Computed values

Compound; Space group; Functional; Result
Ca2NiCu3Ga4; P-4m2; r2SCAN+rVV10; "unit cell volume 168.8 Å³; number of atoms in the cell 10"
triclinic C15H18Cl2O3; No. 2; r2SCAN+rVV10; "unit cell volume 719.7 Å³; number of formula units Z 2"
cubic ZnPtSc2; No. 225; PET-OMAD-S (machine-learned potential); "unit cell volume 278.9 Å³; number of atoms in the cell 16"
tetragonal ZnBa2F6; No. 139; r2SCAN0; unit cell volume (Z = 2) 268.0 Å³
Co8Al; I4/mmm; SevenNet-l3i5 (machine-learned potential); unit cell volume (18 atoms) 201.2 Å³
Li2MgCdP2; P-4m2; revTPSS; unit cell volume (6 atoms) 109.5 Å³
Ti12ZnSn3; Im-3m; SG4; "unit cell volume 542.0 Å³; number of formula units Z 2; volume per atom 16.94 Å³"
orthorhombic VCuLi2O4; No. 33; r2SCANh; unit cell volume (32 atoms) 345.0 Å³